First-principles data

1. Ba2ThO4 (space group Pbam): r2SCAN atomic volume 19.3 Å³ per atom
2. In5GaP6 (space group P-4m2): r2SCAN atomic volume 24.8 Å³ per atom